Computed values

hexagonal AlTe2Zr6 [P-62m]; r2SCAN; energy above hull: 5 meV/atom; cohesive energy: 5.33 eV/atom; states at Fermi level: 0.76 per eV per atom; unenhanced Sommerfeld coefficient: 16.11 mJ/(mol K²); density: 6.92 g/cm³; formation energy with spin-orbit coupling: -0.630 eV/atom
cubic CuSe4Ta4Te4 [F-43m]; r2SCAN; energy above hull: 15 meV/atom; cohesive energy: 4.85 eV/atom; states at Fermi level: 0.62 per eV per atom; unenhanced Sommerfeld coefficient: 19.0 mJ/(mol K²); density: 8.38 g/cm³; formation energy with spin-orbit coupling: -0.625 eV/atom
orthorhombic HfSiZr [Ima2]; r2SCAN; energy above hull: 4 meV/atom; cohesive energy: 6.38 eV/atom; states at Fermi level: 0.42 per eV per atom; unenhanced Sommerfeld coefficient: 2.97 mJ/(mol K²); density: 8.69 g/cm³; formation energy with spin-orbit coupling: -0.805 eV/atom
orthorhombic BaCoCu2Se4 [Ama2]; r2SCAN; energy above hull: 69 meV/atom; cohesive energy: 3.83 eV/atom; states at Fermi level: 0.61 per eV per atom; unenhanced Sommerfeld coefficient: 11.44 mJ/(mol K²); density: 5.41 g/cm³
orthorhombic Au3La2 [Cmcm]; r2SCAN; energy above hull: 12 meV/atom; cohesive energy: 4.51 eV/atom; states at Fermi level: 0.82 per eV per atom; unenhanced Sommerfeld coefficient: 9.60 mJ/(mol K²); density: 11.08 g/cm³; formation energy with spin-orbit coupling: -0.907 eV/atom
monoclinic Ba3Ga2Ge2 [C2/m]; r2SCAN; energy above hull: 84 meV/atom; cohesive energy: 3.39 eV/atom; states at Fermi level: 0.52 per eV per atom; unenhanced Sommerfeld coefficient: 8.54 mJ/(mol K²); density: 5.25 g/cm³
parkerite-type Bi2Rh3Se2; r2SCAN; energy above hull: 41 meV/atom; cohesive energy: 4.07 eV/atom; states at Fermi level: 0.41 per eV per atom; unenhanced Sommerfeld coefficient: 6.79 mJ/(mol K²); density: 9.89 g/cm³; formation energy with spin-orbit coupling: -0.319 eV/atom
HfVCr [Imma]; r2SCAN; energy above hull: 32 meV/atom; cohesive energy: 4.81 eV/atom; states at Fermi level: 1.44 per eV per atom; unenhanced Sommerfeld coefficient: 10.20 mJ/(mol K²); density: 9.75 g/cm³; formation energy with spin-orbit coupling: 0.025 eV/atom
tetragonal Cu6S8SnW [P-4m2]; r2SCAN; energy above hull: 51 meV/atom; cohesive energy: 4.08 eV/atom; states at Fermi level: 0.03 per eV per atom; unenhanced Sommerfeld coefficient: 1.1 mJ/(mol K²); density: 5.21 g/cm³; formation energy with spin-orbit coupling: -0.436 eV/atom [experiment: Cu6S8SnW (kiddcreekite, cubic, F-43m): density = 4.88 g/cm³ (X-ray density)]
orthorhombic Au2Pd8Te [Immm]; r2SCAN; energy above hull: 44 meV/atom; cohesive energy: 3.92 eV/atom; states at Fermi level: 0.45 per eV per atom; unenhanced Sommerfeld coefficient: 11.7 mJ/(mol K²); density: 12.37 g/cm³; formation energy with spin-orbit coupling: -0.109 eV/atom
La6PS5 [C2/m]; r²SCAN+rVV10; energy above hull: 0.0 meV/atom; cohesive energy: 6.08 eV/atom; states at Fermi level: 0.47 per eV per atom; unenhanced Sommerfeld coefficient: 13.3 mJ/(mol K²); density: 5.53 g/cm³
tetragonal CoP2RuY [I-4m2]; r2SCAN; energy above hull: 62 meV/atom; cohesive energy: 5.40 eV/atom; states at Fermi level: 0.41 per eV per atom; unenhanced Sommerfeld coefficient: 4.90 mJ/(mol K²); density: 7.11 g/cm³
orthorhombic Rh5W3 [Cmmm]; r2SCAN; energy above hull: 86 meV/atom; cohesive energy: 6.55 eV/atom; states at Fermi level: 0.79 per eV per atom; unenhanced Sommerfeld coefficient: 14.88 mJ/(mol K²); density: 15.38 g/cm³; formation energy with spin-orbit coupling: -0.152 eV/atom
Ba2Ca3Sn4 [P21/c]; r2SCAN; energy above hull: 16 meV/atom; cohesive energy: 3.38 eV/atom; states at Fermi level: 0.89 per eV per atom; unenhanced Sommerfeld coefficient: 18.99 mJ/(mol K²); density: 4.60 g/cm³; formation energy with spin-orbit coupling: -0.787 eV/atom
tetragonal Ba8P5Se [I-4]; r²SCAN+rVV10; energy above hull: 11 meV/atom; cohesive energy: 4.15 eV/atom; states at Fermi level: 0.78 per eV per atom; unenhanced Sommerfeld coefficient: 25.9 mJ/(mol K²); density: 4.78 g/cm³
orthorhombic Ga3Y3Zn8 [Immm]; r2SCAN; energy above hull: 54 meV/atom; cohesive energy: 2.77 eV/atom; states at Fermi level: 0.35 per eV per atom; unenhanced Sommerfeld coefficient: 11.5 mJ/(mol K²); density: 6.67 g/cm³
tetragonal Co4MgTi5 [P4/mmm]; r2SCAN; energy above hull: 56 meV/atom; cohesive energy: 4.67 eV/atom; states at Fermi level: 0.54 per eV per atom; unenhanced Sommerfeld coefficient: 12.7 mJ/(mol K²); density: 5.68 g/cm³
Sr2CaPt7B2 [R-3m]; r2SCAN; energy above hull: 0.0 meV/atom; cohesive energy: 5.71 eV/atom; states at Fermi level: 0.17 per eV per atom; unenhanced Sommerfeld coefficient: 4.8 mJ/(mol K²); density: 12.96 g/cm³; formation energy with spin-orbit coupling: -0.857 eV/atom
tetragonal Mg2PdRh2Sc5 [P4/mbm]; r2SCAN; energy above hull: 57 meV/atom; cohesive energy: 4.44 eV/atom; states at Fermi level: 0.85 per eV per atom; unenhanced Sommerfeld coefficient: 20.1 mJ/(mol K²); density: 4.74 g/cm³
tetragonal GaRu3V2 [P4/mmm]; r2SCAN; energy above hull: 43 meV/atom; cohesive energy: 5.61 eV/atom; states at Fermi level: 0.65 per eV per atom; unenhanced Sommerfeld coefficient: 9.12 mJ/(mol K²); density: 9.83 g/cm³
tetragonal Nb8Pd [I4/mmm]; r2SCAN; energy above hull: 7 meV/atom; cohesive energy: 6.26 eV/atom; states at Fermi level: 0.83 per eV per atom; unenhanced Sommerfeld coefficient: 17.55 mJ/(mol K²); density: 8.88 g/cm³
cubic Ru2SbSc [Fm-3m]; r2SCAN; energy above hull: 0.0 meV/atom; cohesive energy: 5.45 eV/atom; states at Fermi level: 0.04 per eV per atom; unenhanced Sommerfeld coefficient: 0.40 mJ/(mol K²); density: 9.59 g/cm³; formation energy with spin-orbit coupling: -0.651 eV/atom
rhombohedral GaGeMg [R-3m]; r2SCAN; energy above hull: 127 meV/atom; cohesive energy: 2.86 eV/atom; states at Fermi level: 0.24 per eV per atom; unenhanced Sommerfeld coefficient: 1.74 mJ/(mol K²); density: 4.41 g/cm³
monoclinic NaRb3Se6U2 [C2/m]; r²SCAN+rVV10; energy above hull: 0.0 meV/atom; cohesive energy: 4.24 eV/atom; states at Fermi level: 0.18 per eV per atom; unenhanced Sommerfeld coefficient: 5.0 mJ/(mol K²); density: 5.48 g/cm³; formation energy with spin-orbit coupling: -1.586 eV/atom
monoclinic OP2Sc6 [P2_1/c]; r2SCAN; energy above hull: 5 meV/atom; cohesive energy: 5.26 eV/atom; states at Fermi level: 0.78 per eV per atom; unenhanced Sommerfeld coefficient: 16.65 mJ/(mol K²); density: 3.58 g/cm³
tetragonal B2Co2Nb [I4/mmm]; r2SCAN; energy above hull: 16 meV/atom; cohesive energy: 6.14 eV/atom; states at Fermi level: 0.54 per eV per atom; unenhanced Sommerfeld coefficient: 6.40 mJ/(mol K²); density: 8.09 g/cm³
rhombohedral S2SnZr [R-3m]; r2SCAN; energy above hull: 114 meV/atom; cohesive energy: 4.95 eV/atom; states at Fermi level: 0.50 per eV per atom; unenhanced Sommerfeld coefficient: 4.68 mJ/(mol K²); density: 4.72 g/cm³; formation energy with spin-orbit coupling: -1.228 eV/atom
orthorhombic IrO4Sn [Cmmm]; r2SCAN; energy above hull: 94 meV/atom; cohesive energy: 4.94 eV/atom; states at Fermi level: 0.14 per eV per atom; unenhanced Sommerfeld coefficient: 1.92 mJ/(mol K²); density: 9.04 g/cm³; formation energy with spin-orbit coupling: -1.330 eV/atom
hexagonal AlMg14Mn [P-6m2]; r2SCAN; energy above hull: 68 meV/atom; cohesive energy: 1.90 eV/atom; states at Fermi level: 0.36 per eV per atom; unenhanced Sommerfeld coefficient: 13.8 mJ/(mol K²); density: 2.04 g/cm³
monoclinic CrNb2Se4 [C2/m]; r2SCAN; energy above hull: 19 meV/atom; cohesive energy: 4.74 eV/atom; states at Fermi level: 0.30 per eV per atom; unenhanced Sommerfeld coefficient: 5.04 mJ/(mol K²); density: 6.60 g/cm³
tetragonal PtRh4Sn3Sr2 [P-4m2]; r2SCAN; energy above hull: 66 meV/atom; cohesive energy: 4.69 eV/atom; states at Fermi level: 0.36 per eV per atom; unenhanced Sommerfeld coefficient: 8.6 mJ/(mol K²); density: 8.81 g/cm³; formation energy with spin-orbit coupling: -0.600 eV/atom
orthorhombic BaGePd2 [Pmmn]; r2SCAN; energy above hull: 23 meV/atom; cohesive energy: 4.24 eV/atom; states at Fermi level: 0.38 per eV per atom; unenhanced Sommerfeld coefficient: 3.60 mJ/(mol K²); density: 7.43 g/cm³